DFT results

At the HSEsol level, Li2BaAs2 (lithium barium arsenide) (P4/mmm) shows a ΔEf of -0.90 eV/atom.
According to r2SCAN, KBiO2 (potassium bismuth oxide) (C2/c) has a ΔEf of -1.50 eV/atom.
According to r2SCAN, ScAl3O6 (scandium aluminum oxide) (R3) has a ΔEf of -3.40 eV/atom.
According to r2SCAN, Sr2BaTeO6 (I-4) has a ΔEf of -2.54 eV/atom.
At the r2SCAN level, the Ba-Cu compound BaCu2 (P6/mmm) shows a ΔEf of 0.01 eV/atom.
At the r²SCAN+rVV10 level, LuGaI (lutetium gallium iodide) (P-3m1) shows a ΔEf of -1.09 eV/atom.
According to r2SCAN, Gd2UO6 (gadolinium uranium oxide) (Immm) has a ΔEf of -3.67 eV/atom.
According to r²SCAN+rVV10, Au12S5Br2 (I-42m) has a ΔEf of -0.04 eV/atom.
At the r²SCAN+rVV10 level, CeNH (P4/nmm) shows a ΔEf of -1.19 eV/atom.
According to r2SCAN, ordered NaCd0.5Zn0.5F3 (R-3) has a ΔEf of -2.69 eV/atom.
At the r2SCAN level, Lu2ZrS (lutetium zirconium sulfide) (R-3m) shows a ΔEf of -0.97 eV/atom.
According to HSE06, Rb2LiFeF6 (rubidium lithium iron fluoride) (P4/mmm) has a ΔEf of -2.82 eV/atom.
At the LDA level, Zr2ScB6 (zirconium scandium boride) (R-3m) shows a ΔEf of -1.05 eV/atom.
At the PET-MAD-S 1.6 (machine-learned potential) level, the Ru-W-Mo compound RuWMo2 (Fm-3m) shows a ΔEf of 0.19 eV/atom.
At the r²SCAN+U level, Co2LiTeO6 (Fdd2) shows a ΔEf of -1.38 eV/atom.
At the PET-OMAD-S (machine-learned potential) level, ordered Cd0.25Zn0.75S0.5Te0.5 (Cmm2) shows a ΔEf of -0.53 eV/atom.
According to PBEsol, La2Ge2Te (R-3m) has a ΔEf of -1.12 eV/atom.
According to r2SCAN, BaPt2Cd4 (P42/mnm) has a ΔEf of -0.55 eV/atom.
Measurements on WCl4 (rhombohedral) find a formation enthalpy of -443.5 kJ/mol (298 K). According to r²SCAN+U+rVV10, WCl4 (tungsten chloride) (P-1) has a ΔEf of -0.98 eV/atom.
At the r2SCAN level, the Li-Ga compound Li5Ga4 (P-3m1) shows a ΔEf of -0.37 eV/atom.
At the r2SCAN level, BaPdHg (P-6m2) shows a ΔEf of -0.62 eV/atom.
According to r²SCAN+rVV10, ordered Ba2CdSb0.5As1.5 (Cm) has a ΔEf of -1.13 eV/atom.
At the r2SCAN level, the Ba-Au-Tl compound Ba2AuTl (Fm-3m) shows a ΔEf of -0.56 eV/atom.
According to LDA, BaOs2As2 (I4/mmm) has a ΔEf of -0.39 eV/atom.
According to r²SCAN+rVV10, CaMn2As2 (P-3m1) has a ΔEf of -0.91 eV/atom.
At the r2SCAN level, Ti5N4H (R-3m) shows a ΔEf of -1.67 eV/atom.
In the lab, NiO2H2 (C6 type, P-3m1) shows a formation enthalpy of -128.6 kcal/mol, or -1.115 eV/atom (298 K). According to HSE06, NiO2H2 (Pmn21) has a ΔEf of -1.19 eV/atom.
At the r²SCAN+rVV10 level, YBiCl6 (yttrium bismuth chloride) (Amm2) shows a ΔEf of -1.97 eV/atom.
At the r2SCAN level, VO2F (P1) shows a ΔEf of -2.64 eV/atom.
At the r2SCAN level, Cd2B2O5 (P-1) shows a ΔEf of -2.06 eV/atom.
According to HSE06, Ba4TiSn3O12 (barium titanium tin oxide) (Im-3m) has a ΔEf of -2.50 eV/atom.
At the r²SCAN+U level, RbCrCl3 (rubidium chromium chloride) (Cc) shows a ΔEf of -1.74 eV/atom.